## FeTe (space group Cmme)
r2SCAN+rVV10 results
net moment per formula unit: 0.00 μB

## Fe<sub>8</sub>O<sub>9</sub> (space group P-1, triclinic)
r2SCAN+U results
net magnetic moment: 0.00 μB/formula unit

## Ca<sub>16</sub>Zr<sub>15</sub>GeO<sub>48</sub> (space group P-1, triclinic)
r2SCAN0 results
total magnetic moment per formula unit: 0.00 μB

## Co2Pd8Pt (space group C2/m)
DFT (r2SCAN) results
net magnetic moment: 7.09 μB/formula unit

## BaVHO<sub>2</sub> (space group P4/mmm, tetragonal)
DFT (r2SCAN) results
net magnetic moment: 0.00 μB/formula unit

## MnB<sub>4</sub> (manganese tetraboride) (space group Pnnm, orthorhombic)
WC results
remark: other calculations of this phase find no net moment
total magnetic moment: 0.57 μB per formula unit

## BaCu2 (space group P6/mmm)
DFT (r2SCAN) results
magnetic moment: 0.00 μB per formula unit

## CuNi<sub>2</sub>O<sub>3</sub> (space group P-3m1, trigonal)
DFT (r2SCAN) results
remark: another spin order may be lower
total spin moment per formula unit: 3.0 μB